Calculated properties

At the PET-OMat-S (machine-learned potential) level, Pd2Au2In3Sn (space group Pmm2) shows a volume of the conventional unit cell of 164.2 Å³, a number of atoms in the cell of 8 and a volume per atom of 20.52 Å³.

At the DFT (r2SCAN) level, SrLa2Pt (space group R3m) shows a volume of the conventional unit cell (hexagonal axes, 12 atoms) of 487.4 Å³.

At the r2SCAN+rVV10 level, MgPuO2(OH)4·2H2O (space group C2/m) shows a volume of the conventional unit cell of 329.4 Å³, a number of formula units Z of 2 and a volume per atom of 9.150 Å³.

At the DFT (r2SCAN) level, ordered Mg0.75Zn0.25O (space group Pm-3m) shows a volume of the conventional unit cell of 75.30 Å³ and a number of atoms in the cell of 8.